Simulation summary

Calculations on monoclinic BaPtIn [C2/m] with r2SCAN yield a colour CIELAB (L*) of 76, a colour CIELAB (a*) of -1, a colour CIELAB (b*) of 6 and a colour CIELAB (C*) of 6.

With r²SCAN+rVV10, we obtain for monoclinic LiTl$_3$Sb$_2$Se$_6$ [C2/m] a colour CIELAB (L*) of 75, a colour CIELAB (a*) of -3, a colour CIELAB (b*) of -1 and a colour CIELAB (C*) of 3.

With r2SCAN, we obtain for cubic PtPS [P2$_1$3] a colour CIELAB (L*) of 60, a colour CIELAB (a*) of -11, a colour CIELAB (b*) of -11 and a colour CIELAB (C*) of 16.

With r2SCAN, we obtain for orthorhombic Rh$_2$GeBi [Pmc2$_1$] a colour CIELAB (L*) of 78, a colour CIELAB (a*) of 0.00, a colour CIELAB (b*) of 4 and a colour CIELAB (C*) of 4.

With r2SCAN, we obtain for orthorhombic ScHfPd$_4$Si$_2$ [Amm2] a colour CIELAB (L*) of 76, a colour CIELAB (a*) of -1, a colour CIELAB (b*) of -1 and a colour CIELAB (C*) of 2.

Calculations on rhombohedral Li$_2$BaMg$_2$Ge$_2$ [R$\bar{3}$m] with r2SCAN yield a colour CIELAB (L*) of 72, a colour CIELAB (a*) of 2, a colour CIELAB (b*) of 0.00 and a colour CIELAB (C*) of 2.

Calculations on tetragonal Sc$_4$PtAl$_3$ [P4/mmm] with r2SCAN yield a colour CIELAB (L*) of 81, a colour CIELAB (a*) of 0.00, a colour CIELAB (b*) of 6 and a colour CIELAB (C*) of 6.

Calculations on PaNiBN [P4/nmm] with r2SCAN yield a colour CIELAB (L*) of 74, a colour CIELAB (a*) of 3, a colour CIELAB (b*) of 3 and a colour CIELAB (C*) of 4.

With r2SCAN, we obtain for tetragonal Ni$_{12}$AlSb$_3$ [P4/mmm] a colour CIELAB (L*) of 83, a colour CIELAB (a*) of 1, a colour CIELAB (b*) of 11 and a colour CIELAB (C*) of 11.

Calculations on monoclinic Sr$_2$Ag$_2$Sn [C2/c] with r2SCAN yield a colour CIELAB (L*) of 80, a colour CIELAB (a*) of -2, a colour CIELAB (b*) of 3 and a colour CIELAB (C*) of 3.

With r2SCAN, we obtain for orthorhombic La$_3$Pt$_4$As$_4$ [Immm] a colour CIELAB (L*) of 71, a colour CIELAB (a*) of 0.00, a colour CIELAB (b*) of 3 and a colour CIELAB (C*) of 3.

Calculations on orthorhombic BaAu$_3$P [Cmcm] with r2SCAN yield a colour CIELAB (L*) of 75, a colour CIELAB (a*) of 0.00, a colour CIELAB (b*) of 7 and a colour CIELAB (C*) of 7.